DFT results

B₂BeNa₂O₅ (space group C2/c) | r2SCAN | elastic constant C44 21.5 GPa | elastic constant C55 36.7 GPa | elastic constant C66 61.8 GPa | elastic constant C15 -40.9 GPa | elastic constant C25 -3.7 GPa | elastic constant C35 -21.2 GPa
InPdPt (space group C2/m) | r2SCAN | dNN(Pd–In) 2.74 Å | dNN(Pd–Pt) 2.81 Å | distance between nearest platinum atoms 2.83 Å
HfRhSi (space group Pnma), (0 0 1)-oriented surface, slab thickness = 11.1 Å | HSE06 | calculated E_gap 0.00 eV
LuMgRbSe₃ (space group Cmcm) | r2SCAN+rVV10 shifted to the HSE06 gap | RI (long-wavelength limit) 2.21 | electronic dielectric constant 4.87 | refractive index at a wavelength of 589 nm 2.32 | Δn (long-wavelength limit) 0.098 | birefringence (λ = 589 nm) 0.131 | Abbe number (νd) 15
AlW₇ (space group P4/mmm) | EAM (force field) | minimum optical phonon frequency ω_min at the Γ point (imaginary modes negative) 118.5 cm⁻¹
I4/mmm Sm₂O₂Te(103) deposited on Ia3̄d YAG(110) | r2SCAN+rVV10 with HSE06 band edges (remark: 4f levels left out) | valence band offset of Sm₂O₂Te with respect to Y₃Al₅O₁₂ 3.28 eV | conduction band offset of Sm₂O₂Te with respect to Y₃Al₅O₁₂ -0.94 eV
AgIrS₂ (space group P2₁/m) | r2SCAN | average QTAIM atomic volume of Ag 25.2 Å3 | average QTAIM atomic volume of Ir 15.7 Å3 | average QTAIM atomic volume of S 18.8 Å3
a-Al₀.₈La₀.₂O₁.₅ on top of gallium nitride | r2SCAN (remark: a learned potential made the glass) | insulator density 3.72 g/cm3 | gate dielectric optical permittivity ε_opt 2.94